DFT results

* rhombohedral B<sub>2</sub>GeNiO<sub>6</sub> (space group R-3): r2SCAN+U bulk modulus 193 GPa